At the r2SCAN meta-GGA level, an interstitial magnesium atom in keatite (silica) (space group P4₃2₁2) shows a relaxation volume of one Mg interstitial of 48.9 Å3 and a ΔM_tot of the cell on adding one Mg atom of 0.00 μB.